| crystal | symmetry | case | theory | remark | result | expt. |
|---|---|---|---|---|---|---|
| Cu2MgSiSe3S | Cm | - | r2SCAN meta-GGA | - | vibrational entropy S_vib at T = 50 K 32.8 J/(mol K); vibrational entropy S_vib at T = 100 K 92.0 J/(mol K); vibrational entropy S_vib at T = 200 K 190.4 J/(mol K); vibrational entropy S_vib at T = 298 K 259.2 J/(mol K); vibrational entropy S_vib at T = 600 K 392.0 J/(mol K); vibrational entropy S_vib at T = 1000 K 492.0 J/(mol K) | - |
| Ca-Ni-In compound CaNi8In3 | R3m | - | r2SCAN meta-GGA | - | hull distance 97 meV/atom; cohesive energy (E_coh) 3.96 eV per atom; Fermi-level density of states 0.83 per eV per atom; bare Sommerfeld coefficient 23.6 mJ/(mol K²); calculated density 8.50 g cm⁻³ | - |
| CsTa(PO4)2 | C2/m | - | r²SCAN+rVV10, harmonic, at constant volume | - | C_V(298 K) from r2SCAN harmonic phonons 202 J/(mol K) | - |
| barium oxide (Ba4O3) | P-43m | - | r²SCAN+rVV10 | - | Cv (T = 50 K) 67.9 J/(mol K); Cv (T = 100 K) 113.4 J/(mol K); Cv (T = 200 K) 151.2 J/(mol K); Cv (T = 298 K) 163.1 J/(mol K); Cv (T = 600 K) 171.5 J/(mol K); Cv (T = 1000 K) 173.6 J/(mol K) | - |
| V2Mn2FeAl | Cmcm | on the lattice of Nb2Mn2FeAl | PBEsol+DMFT | - | γ_el 83.10 mJ/(mol K²) | - |
| Sr-Mg-Co-Ga compound SrMgCoGa2 | P4/mmm | - | PBEsol+DMFT | - | γ_el 12.685 mJ/(mol K²) | - |
| Nb-W compound NbW3 | Immm | at p = 8 GPa | PBEsol+DMFT | - | γ_el 3.428 mJ/(mol K²) | - |
| tantalum manganese iron germanide (TaMnFeGe) | F-43m | - | r2SCAN meta-GGA | - | Cv (T = 50 K) 13.6 J/(mol K); Cv (T = 100 K) 47.6 J/(mol K); Cv (T = 200 K) 80.4 J/(mol K); Cv (T = 298 K) 90.4 J/(mol K); Cv (T = 600 K) 97.2 J/(mol K); Cv (T = 1000 K) 98.8 J/(mol K) | - |
| copper phosphide (CuP4) | P2_1/c | - | r2SCAN meta-GGA | - | hull distance 91 meV/atom; cohesive energy (E_coh) 3.54 eV per atom; Fermi-level density of states 0.31 per eV per atom; bare Sommerfeld coefficient 3.65 mJ/(mol K²); calculated density 3.70 g cm⁻³ | - |
| Cu3Sn with silver occupying 15 out of 30 copper sites | - | - | r2SCAN meta-GGA | it fails the test of stability | (V_compound − V_elements)/V_elements -6.44 %; heat of formation 0.0316 eV/atom; ΔE vs. competing phases 0.058 eV/atom | - |
| Ca-Ta-Nb-Ir compound CaTaNbIr2 | I-4m2 | - | r2SCAN meta-GGA | - | hull distance 2 meV/atom; cohesive energy (E_coh) 6.72 eV per atom; Fermi-level density of states 0.55 per eV per atom; bare Sommerfeld coefficient 6.45 mJ/(mol K²); calculated density 11.27 g cm⁻³; DFT+SOC formation energy -0.583 eV per atom | - |
| LaScMg4 | F-43m | - | r2SCAN meta-GGA | - | hull distance 57 meV/atom; cohesive energy (E_coh) 2.52 eV per atom; Fermi-level density of states 0.99 per eV per atom; bare Sommerfeld coefficient 13.92 mJ/(mol K²); calculated density 3.01 g cm⁻³ | - |
| zirconium ruthenium rhodium boride (ZrRuRh2B) | P4/mmm | - | r2SCAN meta-GGA | - | hull distance 60 meV/atom; cohesive energy (E_coh) 6.50 eV per atom; Fermi-level density of states 0.63 per eV per atom; bare Sommerfeld coefficient 7.40 mJ/(mol K²); calculated density 9.81 g cm⁻³ | - |
| Co-Cu-Al compound Co2Cu3Al3 | Pmmm | - | PBEsol+DMFT | - | γ_el 17.984 mJ/(mol K²) | - |
| niobium(III) oxide (Nb2O3) | C2/c | - | r2SCAN meta-GGA | - | vibrational entropy S_vib at T = 50 K 2.5 J/(mol K); vibrational entropy S_vib at T = 100 K 14.0 J/(mol K); vibrational entropy S_vib at T = 200 K 48.5 J/(mol K); vibrational entropy S_vib at T = 298 K 82.0 J/(mol K); vibrational entropy S_vib at T = 600 K 157.0 J/(mol K); vibrational entropy S_vib at T = 1000 K 217.5 J/(mol K) | - |
| rhodium gallium germanide (Rh4GaGe3) | R3 | - | r2SCAN meta-GGA | - | hull distance 57 meV/atom; cohesive energy (E_coh) 5.07 eV per atom; Fermi-level density of states 0.61 per eV per atom; bare Sommerfeld coefficient 11.52 mJ/(mol K²); calculated density 10.15 g cm⁻³ | - |
| antiperovskite Lu3InN | Pm-3m | - | r2SCAN meta-GGA | - | hull distance 0.0 meV/atom; cohesive energy (E_coh) 5.18 eV per atom; Fermi-level density of states 0.37 per eV per atom; bare Sommerfeld coefficient 4.40 mJ/(mol K²); calculated density 10.75 g cm⁻³ | - |
| Ba-Zn-In compound Ba2ZnIn | P4/mmm | - | r2SCAN meta-GGA | - | hull distance 61 meV/atom; cohesive energy (E_coh) 2.32 eV per atom; Fermi-level density of states 0.71 per eV per atom; bare Sommerfeld coefficient 6.68 mJ/(mol K²); calculated density 5.12 g cm⁻³ | - |
| spinel CuTi2S4 | - | - | r2SCAN meta-GGA | - | Cv (T = 50 K) 30.8 J/(mol K); Cv (T = 100 K) 84.0 J/(mol K); Cv (T = 200 K) 137.9 J/(mol K); Cv (T = 298 K) 156.1 J/(mol K); Cv (T = 600 K) 169.4 J/(mol K); Cv (T = 1000 K) 172.9 J/(mol K) | - |
| W-Cr compound WCr2 | Fd-3m | - | r2SCAN meta-GGA | - | hull distance 268 meV/atom; cohesive energy (E_coh) 4.71 eV per atom; Fermi-level density of states 1.34 per eV per atom; bare Sommerfeld coefficient 9.48 mJ/(mol K²); calculated density 12.35 g cm⁻³; DFT+SOC formation energy 0.265 eV per atom | - |
| WNi2Si3 | Pmc21 | - | r2SCAN meta-GGA | - | hull distance 47 meV/atom; cohesive energy (E_coh) 5.59 eV per atom; Fermi-level density of states 0.21 per eV per atom; bare Sommerfeld coefficient 2.88 mJ/(mol K²); calculated density 8.33 g cm⁻³; DFT+SOC formation energy -0.363 eV per atom | - |
| TeSe3O | P1 | - | r²SCAN+rVV10, harmonic, at constant volume | - | C_V(298 K) from r2SCAN harmonic phonons 113.5 J/(mol K) | - |
| W-Ru-Co-Pd compound WRuCoPd | Pmmm | - | PBEsol+DMFT | - | γ_el 18.160 mJ/(mol K²) | - |
| Co-Ni-Ag-Cu compound CoNiAgCu | Pmm2 | ε_[001] = +1%, uniaxial | PBEsol+DMFT | - | γ_el 100.40 mJ/(mol K²) | - |
| cobalt (Co) | Fm-3m | (111)-oriented surface, thickness t = 10.0 Å | PBEsol+DMFT | - | γ_el 14.42 mJ/(mol K²) | - |
| CaZnSbF | P4/nmm | - | r2SCAN meta-GGA | - | vibrational entropy S_vib at T = 50 K 18.4 J/(mol K); vibrational entropy S_vib at T = 100 K 52.4 J/(mol K); vibrational entropy S_vib at T = 200 K 107.2 J/(mol K); vibrational entropy S_vib at T = 298 K 143.6 J/(mol K); vibrational entropy S_vib at T = 600 K 211.6 J/(mol K); vibrational entropy S_vib at T = 1000 K 262.0 J/(mol K) | - |
| Zr6Os7Al16 | Fm-3m | - | r2SCAN meta-GGA | - | hull distance 17 meV/atom; cohesive energy (E_coh) 5.76 eV per atom; Fermi-level density of states 0.55 per eV per atom; bare Sommerfeld coefficient 37.4 mJ/(mol K²); calculated density 8.21 g cm⁻³; DFT+SOC formation energy -0.639 eV per atom | - |
| Ag2ZnSnTeS3 | Cm | - | r²SCAN+rVV10 | - | vibrational entropy S_vib at T = 50 K 62.4 J/(mol K); vibrational entropy S_vib at T = 100 K 134.4 J/(mol K); vibrational entropy S_vib at T = 200 K 240.8 J/(mol K); vibrational entropy S_vib at T = 298 K 312.8 J/(mol K); vibrational entropy S_vib at T = 600 K 447.2 J/(mol K); vibrational entropy S_vib at T = 1000 K 548.0 J/(mol K) | - |
| amorphous Mn41Co40B19 | - | - | r2SCAN meta-GGA | a learned potential made the glass | lattice vibrational entropy at 300 K 3.16 k_B per atom; zero-point vibrational energy (ZPVE) 46.6 meV/atom | - |
| Cr6BC3 | Amm2 | - | r2SCAN meta-GGA | - | hull distance 41 meV/atom; cohesive energy (E_coh) 5.04 eV per atom; Fermi-level density of states 0.51 per eV per atom; bare Sommerfeld coefficient 12.1 mJ/(mol K²); calculated density 6.46 g cm⁻³ | - |
| Ir-Cu compound Ir2Cu3 | R-3m | - | r2SCAN meta-GGA | - | hull distance 66 meV/atom; cohesive energy (E_coh) 5.12 eV per atom; Fermi-level density of states 0.60 per eV per atom; bare Sommerfeld coefficient 7.05 mJ/(mol K²); calculated density 14.85 g cm⁻³; DFT+SOC formation energy 0.062 eV per atom | - |
| B3 magnesium selenide (MgSe) | - | at p = 1.5 GPa | r2SCAN meta-GGA | - | isotropically averaged linear thermal expansion coefficient (TEC) at 300 K 4.096 ×10⁻⁶ K⁻¹; mean Gruneisen parameter ⟨γ⟩ (300 K) 0.468; molar heat capacity at constant pressure and 300 K 45.60 J/(mol K); standard entropy at 298.15 K 63.38 J/(mol K) | MgSe (rock salt, Fm-3m) at ambient pressure: heat capacity = 47.98 J/(mol K) (298 K), standard entropy = 62.76 J/(mol K) (298 K) |